Compound; Symmetry; Case; Functional; Remark; Result
tetragonal Ni3CaB; P4mm, #99; same cell size and shape as CaPt3B; optPBE-vdW; "doubtful: a control may not isolate what it is meant to, or may not be quite as described; without LO-TO splitting"; ω_max(Γ) 421 cm⁻¹
a-Si0.93Mg0.07O0.96N0.64; -; -; r2SCAN+rVV10; a learned potential made the glass; "harmonic phonon specific heat at 500 K 0.970 J/g·K; harmonic phonon specific heat at 600 K 1.04 J/g·K"
cubic Co4Fe3Hf; Im-3m, #229; -; r²SCAN; -; magnetization M 1.85 μB/atom
triclinic SrBi6O20P4; P-1, #2; Bi-on-Sr antisite defect; r2SCAN with HSE06 band edges; -; "zero-phonon energy for hole capture at a centre of charge 0 3.79 eV; relaxation energy E_rel (hole capture, initial charge 0) 1.44 eV; ⟨ħω⟩ (h⁺ capture, initial q = 0) 40 meV; lower-bound Huang-Rhys factor for capture of a hole by the defect with charge 0 35.8; classical barrier ΔE_b for non-radiative hole capture in the 0 charge state 0.95 eV; peak emission energy E_em for hole capture at charge 0 (if radiative) 2.34 eV"
cubic WBaF6; Fm-3m, #225; -1% [001] uniaxial strain; r²SCAN; without LO-TO splitting; ω_max(Γ) 638 cm⁻¹
monoclinic Tl4I3Cl; Cm, #8; -; rVV10; -; average volume per atom 37.7 Å³/atom
LaAuAl; Pnma; -; r²SCAN; -; "shear modulus G 23.1 GPa; tensile modulus 62.2 GPa; Poisson's ratio 0.35; D_calc 8.67 g/cm³; K 62.6 GPa; A^U 3.3"
Na2AcOsO6; P21/c; -; r²SCAN; -; magnetization M 0.10 μB/atom
trigonal Al5InAs3Sb3; P3m1, #156; -; PBEsol+D3(BJ); -; calculated energy of the lowest unoccupied state relative to the highest occupied state 0.000 eV
Ta2B/Si (111) stack; -; -; r2SCAN with HSE06 band edges; this method failed its lab check; "Φ_Bn 0.51 eV; Φ_Bp 0.61 eV"
C7H11NO7; P21; -; HSE; -; calculated band gap E_g 4.82 eV
orthorhombic HgNH2Cl; Pmma, #51; -; r2SCAN+rVV10 shifted to the HSE06 gap; -; "photon energy hν at the 1 per micron onset of direct absorption 4.54 eV; calculated absorption onset relative to the band gap 0.66 eV; photon energy hν at the 10 per micron onset of direct absorption 5.26 eV; α_direct at λ = 589 nm 0.00 per μm; photovoltaic efficiency limit of a 0.5 μm film from direct optical transitions 0.0 %"